compound & symmetry & case & functional & remark & CBM effective mass [m₀] \\
\hline
Cs$_{2}$CdGeTe$_{4}$ & I$\bar{4}$2m & - & r²SCAN & - & 0.44 \\
NaAsS$_{2}$ & Cc & - & r²SCAN & - & 0.57 \\
K$_{2}$TlNiF$_{6}$ & R$\bar{3}$ & - & r2SCAN+U & - & 1.30 \\
C3H5N9 & P-1 & - & r2SCAN+rVV10 & - & 3.00 \\
gallium(III) selenide & P6$_{1}$ & +1% isotropic strain within the (10$\bar{1}$0) plane & GGA-PBEsol & - & 0.13 \\
SrAg2HgBr6 & R3 & - & r2SCAN+rVV10 & - & 0.39 \\
Ho$_{3}$Tm$_{5}$N$_{8}$ & R$\bar{3}$m & - & r²SCAN & - & 0.20 \\
RhTe$_{6}$I$_{3}$ & R$\bar{3}$c & - & r2SCAN+rVV10 & - & 0.32 \\
NaPrO$_{2}$ & I4$_{1}$/amd & - & r2SCAN+rVV10 & - & 0.42 \\
Cu$_{2}$HgSiS$_{2}$TeSe & P1 & ε$_{biax}$ = -4.5% in the (001) plane, all other strains zero & r²SCAN & doubtful & 0.16 \\
GaTaO4 & C2/m & - & r²SCAN & - & 1.70 \\
Li2NiO2 & Immm & - & r2SCAN+U & - & 1.50 \\
C$_{10}$H$_{20}$N$_{2}$NiS$_{4}$ & P2$_{1}$/c & - & r2SCAN+rVV10 & - & 19.00 \\
NH$_{4}$Sn(HPO$_{4}$)F & Pnma & - & r2SCAN+rVV10 & - & 0.68 \\
Mg$_{2}$ZrO$_{4}$ & C2/m & - & SCAN+rVV10 & - & 0.76 \\
Dy$_{2}$OS$_{2}$ & P2$_{1}$/c & - & r²SCAN & - & 2.30 \\
Li$_{3}$LuI$_{6}$ & C2 & - & r2SCAN+rVV10 & - & 1.00 \\
SrGe$_{7}$N$_{10}$ & Pc & - & r²SCAN & - & 0.29 \\
C$_{12}$H$_{12}$CaN$_{2}$O$_{8}$ & P2$_{1}$/c & - & r2SCAN+rVV10 & - & 3.90 \\
aragonite-type AmBO$_{3}$ & - & - & r²SCAN & - & 7.20 \\
Zr$_{2}$FePdBi$_{2}$ & I$\bar{4}$2d & - & r²SCAN & - & 1.10 \\
MnAlCm$_{3}$S$_{7}$ & P6$_{3}$ & - & r²SCAN & - & 5.40 \\
Ag2HgSnS3Te & Cm & - & HSE & - & 0.11 \\
KCuOsCl6 & C2 & - & r2SCAN+rVV10 & - & 12.00 \\